compound & symmetry & method & remark & result \\
\hline
monoclinic CrTa$_{2}$O$_{6}$ & P2$_{1}$/c, #14 & r2SCAN+U & - & unit-cell volume (18 atoms) 209.2 Å³ \\
trigonal ordered In$_{0.5}$Al$_{0.5}$P & P3m1, #156 & DFT-LDA & - & unit cell volume (4 atoms) 88.95 Å³ \\
orthorhombic SrCdS$_{2}$ & Pnma, #62 & DFT (r2SCAN) & - & cell volume V (16 atoms) 392.2 Å³; volume per atom 24.51 Å³ \\
LiMg6GaO8 & P4/mmm & DFT (r2SCAN) & - & cell volume (16 atoms) 147.0 Å³ \\
tetragonal Au$_{2}$ZnSnS$_{4}$ & I-42m, #121 & vdW-DF3-opt2 & - & cell volume V (Z = 2) 364.0 Å³; volume per atom 22.75 Å³ \\
orthorhombic IrCu$_{2}$ & Immm, #71 & DFT (PBEsol) & - & cell volume 74.71 Å³; number of formula units Z 2 \\
monoclinic calcium metavanadate & C2/m, #12 & PBE+D3 & - & unit cell volume (18 atoms) 251.1 Å³ \\
MgGa & I41/a & DFT (r2SCAN) & - & unit cell volume (32 atoms) 604.8 Å³; volume per atom 18.90 Å³ \\
trigonal SnSc$_{4}$Te$_{7}$ & P-3m1, #164 & DFT-LDA & - & cell volume 336.3 Å³; number of atoms in the cell 12 \\
monoclinic Ti$_{2}$ZrMoC$_{4}$ & C2/m, #12 & DFT (r2SCAN) & - & cell volume V (Z = 2) 174.0 Å³ \\
hexagonal CaFe$_{2}$Ga$_{6}$Al$_{3}$ & P6/mmm, #191 & DFT (PBE) & - & unit cell volume 203.2 Å³; number of atoms in the cell 12 \\
In3Sb2As & I-4m2 & SevenNet-l3i5 (machine-learned potential) & - & unit-cell volume 410.1 Å³; number of formula units Z 2 \\
Ba5Hf2N6 & P-1 & DFT (r2SCAN) & - & conventional cell volume 560.6 Å³; number of formula units Z 2; volume per atom 21.56 Å³ \\
trigonal YAgTe$_{2}$ & P-3m1, #164 & DFT (r2SCAN) & - & cell volume (Z = 1) 115.6 Å³ \\
hexagonal Sc$_{3}$CoAl$_{3}$Ge$_{2}$ & P-62m, #189 & hybrid DFT (HSE06) & - & unit cell volume (Z = 1) 150.7 Å³; volume per atom 16.74 Å³ \\
trigonal Si$_{2}$CGe & P3m1, #156 & DFT (PBE) & - & unit-cell volume (8 atoms) 125.1 Å³ \\
monoclinic InHfBr$_{3}$F$_{2}$ & Cm, #8 & r2SCAN+rVV10 & - & unit cell volume (14 atoms) 372.7 Å³; volume per atom 26.62 Å³ \\
SrThSc2Si2 & P4/nmm & DFT (PBEsol) & - & unit cell volume 295.1 Å³; number of atoms in the cell 12; volume per atom 24.59 Å³ \\
hexagonal cesium peroxide & P6$_{3}$/mmc, #194 & SCAN & - & volume of the unit cell 200.7 Å³; number of atoms in the cell 8; volume per atom 25.09 Å³ \\
Al9NiPt5 & R3 & HSE12 & - & volume of the unit cell (hexagonal axes, Z = 3) 697.3 Å³ \\
Co3Zn2B2 & Cmmm & DFT (r2SCAN) & doubtful & volume of the conventional unit cell (14 atoms) 138.7 Å³ \\
CoGeS4 & P-1 & r2SCAN+rVV10 & - & conventional cell volume (Z = 8) 1008 Å³ \\
Cu3BiO4 & I-42m & DFT (r2SCAN) & - & cell volume V 187.6 Å³; number of atoms in the cell 16; volume per atom 11.72 Å³ \\
rhombohedral tetratantalum hafnium pentacarbide & R-3m, #166 & DFT (r2SCAN) & - & unit-cell volume (hexagonal axes) 340.5 Å³; number of atoms in the cell 30 \\
trigonal Sc$_{2}$CH$_{2}$ & P-3m1, #164 & DFT (r2SCAN) & - & unit-cell volume 53.85 Å³; number of atoms in the cell 5; volume per atom 10.77 Å³ \\
trigonal La$_{3}$Ga$_{5}$SnO$_{14}$ & P321, #150 & DFT (r2SCAN) & - & conventional cell volume 306.8 Å³; number of formula units Z 1; volume per atom 13.34 Å³ \\
orthorhombic BaBiSb & Cmcm, #63 & r2SCAN+rVV10 & - & unit cell volume 430.1 Å³; number of formula units Z 4 \\
Zr(SCN)2S & C2/m & r2SCAN+rVV10 & - & cell volume 713.9 Å³; number of formula units Z 4 \\
tetragonal BaSn$_{2}$Bi & P4/mmm, #123 & r2SCAN+rVV10 & - & volume of the conventional unit cell 125.0 Å³; number of atoms in the cell 4 \\
ZrCo2P2 & P-3m1 & DFT-LDA & - & cell volume V 67.27 Å³; number of formula units Z 1 \\
Ca2TeF2 & Fmmm & DFT (PBEsol) & doubtful: it relaxed to a cell whose proportions differ from the given one's by over 8% & unit-cell volume (20 atoms) 381.4 Å³ \\
K2ZrI4Br2 & I4/m & DFT-LDA & - & unit cell volume (18 atoms) 634.1 Å³ \\